Within r2SCAN+rVV10, P63/mmc Mg(0001) on Fm-3m Ag(111) is found to have a W_sep of 1.84 J m-2, a shortest nearest-neighbor distance across the interface of 2.62 Å and a work function of the film minus that of the substrate of -0.613 eV.
SnSi23O48 in Cmmm was studied in r2SCAN0, where its computed E_gap equals 8.88 eV.
Within r²SCAN, Mg5Si2O8F2 in P2_1/c (T = 600 K) is found to have a wavenumber below which vibrational modes carry 50% of the heat current of 97 1/cm and a wavenumber below which vibrational modes carry 90% of the heat current of 239 1/cm.
Within r²SCAN, Ir2MnHf3 in Cmmm is found to have an electronic density of states at the Fermi level N(EF) of 0.28 per eV per atom.
Within MACE-MPA-0 (machine-learned potential), Ag2SiS3 in Cmc2_1 is found to have a lowest zone-centre optic mode frequency (negative when imaginary) of 22.57 1/cm.
Within HSE, Mg_Pt (next to 3 Pt and 3 Te) in Pt2Te3 in C2/m (1 of 12 replaced) is found to have a DOS within ~0.4 eV of EF of 0.285 states/eV per atom.
Within GGA-PBEsol, TaRbSICl3 in P1 is found to have a bulk modulus B0 of 8 GPa.
Within r²SCAN, TmDy6S8 in Fm-3m is found to have a ρ(300 K) of 29.2 μΩ-cm.
Within HSE06+SOC, positive charge carriers (holes) in Y4N2Te2S in C2/m is found to have a Seebeck coefficient S at T = 900 K and doping concentration 1e+18 cm⁻³ of 632 uV/K, a Seebeck coefficient S at T = 900 K and doping concentration 1e+19 cm⁻³ of 434 uV/K, a Seebeck coefficient S at T = 900 K and doping concentration 1e+20 cm⁻³ of 243 uV/K and a Seebeck coefficient S at T = 900 K and doping concentration 1e+21 cm⁻³ of 105 uV/K.
Zn3NiZr2 in P6_3/mmc was studied in r²SCAN, where its reflectivity (450 nm) equals 51 %, its reflectivity (550 nm) equals 52 %, its reflectivity (633 nm) equals 58 % and its reflectivity (650 nm) equals 59 %.
Within G0W0+BSE, C2H8ClNOSi in P-1 is found to have a lowest direct exciton binding energy of 2.559 eV, an excitation energy of the lowest-lying bright excitonic state of 5.458 eV and a n(589 nm) with excitonic effects of 1.599.
Within r²SCAN, Li4Y2Zr3N7 in P-3m1 is found to have a shear elastic modulus of 129 GPa and a modulus of elasticity in tension of 305 GPa.
Within r²SCAN, La3AgIn12 in P4/mmm is found to have a bulk modulus B0 of 54 GPa.
Within r2SCAN shifted to the HSE06 gap, SrPdV2O8 in P-3m1 is found to have a static index of refraction (electronic only) of 2.19, an optical permittivity ε_opt of 4.78, an index of refraction n for 589 nm light of 2.31, a long-wavelength birefringence of 0.035, a birefringence at a wavelength of 589 nm of 0.091 and a V-number of 11.
Within r2SCAN+rVV10 shifted to the HSE06 gap, UBi3Tl3S8 in R-3m is found to have a computed optical absorption onset relative to Eg of 0.78 eV, a direct absorption onset at α = 10 μm⁻¹ of 2.82 eV, an α_dir(589 nm) of 2.0 per μm and a photovoltaic efficiency limit of a 0.5 μm film from direct optical transitions of 17.1 %.
Mo2TaS2Se4 in P3m1 was studied in SevenNet-l3i5 (machine-learned potential) (remark: doubtful: it includes the strain energy of another functional's geometry), where its ΔEf equals -0.80 eV atom⁻¹.
ordered Ge0.5Si0.5O2 in I-4 was studied in r²SCAN (remark: signs depend on the cell's orientation), where its electronic contribution to the Pockels coefficient r63 equals -0.82 pm/V, its electronic contribution to the Pockels coefficient r41 equals -0.81 pm/V, its electronic contribution to the Pockels coefficient r51 equals 0.38 pm/V and its electronic contribution to the Pockels coefficient r13 equals 0.39 pm/V.
ilmenite-type zinc metatitanate in R-3 was studied in HSE06+D3, where its magnetization M equals 0.00 μB/atom.
Within r²SCAN, InCu2Se2S in Cc is found to have a ΔEf of -0.47 eV atom⁻¹.
MnZn4O5 in P3m1 (T = 300 K) was studied in r2SCAN+U, where its a-axis κph within one 100 nm crystallite equals 16 W/(m K), its b-axis κph within one 100 nm crystallite equals 16 W/(m K) and its κL along c in a single 100 nm grain equals 9.9 W/(m K).
Within r2SCAN+U, Mo3SrBa4O12 in Immm is found to have a principal component of the electric field gradient at the barium site of 6.89 ×10²¹ V/m², an EFG asymmetry (Ba) of 0.29, a magnitude of the Ba quadrupole coupling constant of 39.3 MHz, a highest Ba NQR frequency of 19.9 MHz, a principal component of the electric field gradient at the strontium site of -4.62 ×10²¹ V/m² and an EFG asymmetry (Sr) of 0.49.
Within r2SCAN+U, MnAgF6 in P-1 is found to have a bulk modulus B0 of 34 GPa.
Within HSE, a film with its surfaces parallel to the (110) planes of ordered W0.5Mo0.5Ge2 (thickness ≈ 9 Å, Ta substituted for the outermost Mo) is found to have a DOS within ~0.2 eV of EF of 0.494 states/eV per atom.
Within r²SCAN, ZnAg6F8 in R-3 is found to have a band gap pressure coefficient of -14.5 meV/GPa, a computed hydrostatic deformation potential of the gap (dE_g/dlnV) of 1.12 eV, a computed hydrostatic deformation potential of the lowest direct gap (dE/d ln V) of 1.06 eV and a bulk modulus (K) of 77.3 GPa.